First-principles data

Within Buckingham (force field), cubic TiO2 [Fm-3m] is found to have a cell volume (Z = 4) of 111.0 Å³. Within r²SCAN+SOC, Ba2PbF6 [Immm] is found to have a cell volume of 340.6 Å³ and a number of atoms in the cell of 18. Within N12, trigonal SrRu2O6 [P-31m] is found to have a cell volume of 121.5 Å³ and a number of formula units Z of 1. monoclinic Nb2MoO6 [P2_1/c] was studied in r²SCAN+rVV10, where its cell volume (Z = 4) equals 410.4 Å³. tetragonal TlAgTe [I4/m] was studied in r²SCAN+rVV10, where its cell volume equals 710.2 Å³, its number of formula units Z equals 8 and its volume per atom equals 29.59 Å³. Ra3Fe4O8Cl2 [C2/m] was studied in DFT-r2SCAN, where its cell volume equals 634.1 Å³ and its number of formula units Z equals 2. Within DFT-PBEsol, tetragonal TiNi [P4/nmm] is found to have a cell volume of 52.57 Å³ and a number of atoms in the cell of 4. monoclinic Te4AsP3Se2 [Cm] was studied in r²SCAN+D3(BJ), where its cell volume (Z = 2) equals 508.1 Å³. Zr2Fe3Ni [R-3m] was studied in DFT-r2SCAN (remark: not the ground state), where its cell volume (hexagonal axes) equals 264.1 Å³, its number of atoms in the cell equals 18 and its volume per atom equals 14.67 Å³. Within MS2, monoclinic CuHgAlSe3 [Cm] is found to have a cell volume (Z = 2) of 284.3 Å³ and a volume per atom of 23.69 Å³. tetragonal V2FeNiSn2 [I-42d] was studied in MACE-MPA-0 (machine-learned potential), where its cell volume (Z = 4) equals 401.8 Å³. Within DFT-r2SCAN, monoclinic Cs6InAs3 [P2_1/m] is found to have a cell volume of 814.6 Å³ and a number of formula units Z of 2.